crystal	symmetry	theory	current-weighted electron mean free path at 300 K [nm]
Co3Ga2Ge	Cmmm	PBEsol	19